Simulation summary

Sr3Au3In8 (space group C2/m)
functional: r2SCAN
ΔE$_{hull}$: 52 meV atom⁻¹
cohesive energy: 3.02 eV per atom
D(E$_F$): 0.32 per eV per atom
γ$_{band}$: 10.6 mJ/(mol K²)
ρ: 8.24 g cm⁻³
formation enthalpy with spin-orbit coupling: -0.544 eV per atom

Pr3Ru2Ge2 (space group Pbcm)
functional: r2SCAN
ΔE$_{hull}$: 11 meV atom⁻¹
D(E$_F$): 0.36 per eV per atom
γ$_{band}$: 5.88 mJ/(mol K²)
ρ: 8.07 g cm⁻³

monoclinic AlLi$_5$S$_4$ (space group P2$_1$/m)
functional: r2SCAN
heat capacity at constant volume (50 K): 32 J/(mol K)
heat capacity at constant volume (100 K): 98 J/(mol K)
heat capacity at constant volume (200 K): 180 J/(mol K)
heat capacity at constant volume (298 K): 213 J/(mol K)
heat capacity at constant volume (600 K): 239 J/(mol K)
heat capacity at constant volume (1000 K): 246 J/(mol K)

sodalite-type Al$_6$Sr$_4$O$_{12}$Se
functional: r2SCAN
vibrational entropy S$_{vib}$ at T = 50 K: 51 J/(mol K)
vibrational entropy S$_{vib}$ at T = 100 K: 150 J/(mol K)
vibrational entropy S$_{vib}$ at T = 200 K: 331 J/(mol K)
vibrational entropy S$_{vib}$ at T = 298 K: 481 J/(mol K)
vibrational entropy S$_{vib}$ at T = 600 K: 810 J/(mol K)
vibrational entropy S$_{vib}$ at T = 1000 K: 1083 J/(mol K)

rhombohedral Sc$_8$P$_3$NS$_3$ (space group R-3m)
functional: r2SCAN
ΔE$_{hull}$: 80 meV atom⁻¹
cohesive energy: 5.52 eV per atom
D(E$_F$): 0.52 per eV per atom
γ$_{band}$: 18.4 mJ/(mol K²)
ρ: 3.38 g cm⁻³

tetragonal PtLi$_2$F$_6$ (space group P4$_2$/mnm)
functional: r2SCAN
heat capacity at constant volume (50 K): 28.8 J/(mol K)
heat capacity at constant volume (100 K): 76.5 J/(mol K)
heat capacity at constant volume (200 K): 146.7 J/(mol K)
heat capacity at constant volume (298 K): 180.0 J/(mol K)
heat capacity at constant volume (600 K): 211.5 J/(mol K)
heat capacity at constant volume (1000 K): 219.6 J/(mol K)

Hf3Ru2Ga (space group P4/mmm)
functional: PBEsol+DMFT
Sommerfeld coefficient γ: 8.574 mJ/(mol K²)

trigonal Pt$_3$Pd$_2$Co$_3$ (space group P3m1)
functional: PBEsol+DMFT
Sommerfeld coefficient γ: 209.92 mJ/(mol K²)

tetragonal Mg$_3$Sc$_5$ (space group P4/mmm)
functional: r2SCAN
ΔE$_{hull}$: 5 meV atom⁻¹
cohesive energy: 3.19 eV per atom
D(E$_F$): 0.59 per eV per atom
γ$_{band}$: 11.20 mJ/(mol K²)
ρ: 2.58 g cm⁻³

cubic Cr$_2$LiO$_4$ (space group Fd-3m)
functional: r2SCAN+U
ΔE$_{hull}$: 30 meV atom⁻¹
D(E$_F$): 0.59 per eV per atom
γ$_{band}$: 9.73 mJ/(mol K²)
ρ: 4.21 g cm⁻³

monoclinic Sn$_2$Ag$_3$La$_2$ (space group C2/m)
functional: r2SCAN
ΔE$_{hull}$: 110 meV atom⁻¹
cohesive energy: 3.79 eV per atom
D(E$_F$): 0.55 per eV per atom
γ$_{band}$: 9.10 mJ/(mol K²)
ρ: 7.84 g cm⁻³
formation enthalpy with spin-orbit coupling: -0.511 eV per atom

monoclinic Os$_4$La$_7$C$_9$ (space group C2/m)
functional: r2SCAN
ΔE$_{hull}$: 0.0 meV atom⁻¹
cohesive energy: 6.83 eV per atom
D(E$_F$): 0.32 per eV per atom
γ$_{band}$: 15.2 mJ/(mol K²)
ρ: 8.35 g cm⁻³
formation enthalpy with spin-orbit coupling: -0.398 eV per atom

Co4Si3Ge5 (space group P-43m)
functional: PET-OMAD-S (machine-learned potential)
mean coefficient of linear thermal expansion at T = 300 K: 10.12 ×10⁻⁶ K⁻¹
Grüneisen parameter at 300 K: 1.723
heat capacity at constant pressure (300 K): 276.0 J/(mol K)
entropy at 298.15 K: 322.9 J/(mol K)

tetragonal GeTi$_2$SiSb$_2$ (space group P-4m2)
functional: PBEsol+DMFT
Sommerfeld coefficient γ: 6.948 mJ/(mol K²)

rhombohedral Zn$_9$Ag$_2$La (space group R-3m)
functional: r2SCAN
ΔE$_{hull}$: 69 meV atom⁻¹
cohesive energy: 2.08 eV per atom
D(E$_F$): 0.23 per eV per atom
γ$_{band}$: 6.6 mJ/(mol K²)
ρ: 7.95 g cm⁻³

rhombohedral InCdPS (space group R3m)
functional: PET-OMAD-S (machine-learned potential)
softest optical mode frequency at q = 0 (negative if unstable): 46.67 cm^-1
mean coefficient of linear thermal expansion at T = 300 K: 5.186 ×10⁻⁶ K⁻¹
Grüneisen parameter at 300 K: 0.623
heat capacity at constant pressure (300 K): 91.88 J/(mol K)
entropy at 298.15 K: 135.84 J/(mol K)